- MgCo<sub>2</sub>Si (Fm-3m): DFT-r2SCAN volume of the unit cell (Z = 4) 179.1 Å³
- CsInSiO<sub>4</sub> (C222<sub>1</sub>): r2SCANh volume of the unit cell (56 atoms) 1033 Å³